Q: What does Boltzmann equation in the hybrid HSE06 give for orthorhombic zinc tin nitride (space group No. 33)?
A: The relative weight of the Wigner coherence term in κ_lat at 300 K (BTE with the HSE06 hybrid functional) is 0.55 %, the highest-to-lowest directional ratio of lattice thermal conductivity κl at 300 K obtained by solving the BTE with HSE06 is 1.08, the lattice thermal conductivity along the least conductive direction at 300 K (BTE, HSE06) is 44.07 W m⁻¹ K⁻¹, the mean relative phonon linewidth at 300 K (BTE, HSE06) is 0.43 % and the κl,avg (HSE06, T = 300 K) is 45.8 W m⁻¹ K⁻¹.

Q: What does Boltzmann equation in the hybrid HSE06 give for Cs2ZnSnTe4 (space group No. 121)?
A: The relative weight of the Wigner coherence term in κ_lat at 300 K (BTE with the HSE06 hybrid functional) is 10.71 %, the highest-to-lowest directional ratio of lattice thermal conductivity κl at 300 K obtained by solving the BTE with HSE06 is 3.99, the lattice thermal conductivity along the least conductive direction at 300 K (BTE, HSE06) is 0.38 W m⁻¹ K⁻¹, the mean relative phonon linewidth at 300 K (BTE, HSE06) is 3.93 %, the average κL at 300 K (HSE06, BTE) is 0.75 W m⁻¹ K⁻¹ and the orientation-averaged phonon thermal conductivity at 300 K for a crystallite size of 20 nm, calculated with the HSE06 hybrid functional is 0.506 W m⁻¹ K⁻¹.

Task: estimate the Boltzmann equation in the hybrid HSE06 result for Sr5Nb4O15 (space group No. 165).
Answer: relative weight of the Wigner coherence term in κ_lat at 300 K (BTE with the HSE06 hybrid functional) 39.36 % and mean relative phonon linewidth at 300 K (BTE, HSE06) 3.81 %